Computed values

PBEsol gives platinum monoboride in C2/m a unit cell volume (8 atoms) of 91.35 Å³.
PET-OMAD-S (machine-learned potential) predicts that Pb7Se6Te in C2/m has a conventional cell volume of 816.7 Å³ and a number of atoms in the cell of 28.
PBEsol predicts that Al4Si3GeO14 in R-3m has a volume of the conventional unit cell (hexagonal axes) of 574.0 Å³ and a number of formula units Z of 3.
Stillinger-Weber (force field) gives CdZnHg2STe3 in Amm2 a unit cell volume of 480.4 Å³ and a number of formula units Z of 2.
PBEsol predicts that In3GaTe2Se2 in F222 has a unit cell volume (32 atoms) of 884.3 Å³.
PBE predicts that Zn2NBr in Pnma has a volume of the unit cell of 301.1 Å³ and a number of atoms in the cell of 16.
r2SCAN+D3(BJ) gives TaNSe in R-3m a cell volume V (hexagonal axes) of 297.5 Å³ and a number of formula units Z of 6.
r2SCAN+rVV10 predicts that yttrium(III) sulfide in C2/c has a unit cell volume (20 atoms) of 510.2 Å³ and a volume per atom of 25.51 Å³.